MACE-MPA-0 (machine-learned potential) run on SrCaFeNbO6 [#216] finished: conventional cell volume = 514.3 Å³, number of formula units Z = 4, volume per atom = 12.86 Å³
r2SCAN run on Ti4MoRh3 [#123] finished: conventional cell volume = 120.1 Å³, number of formula units Z = 1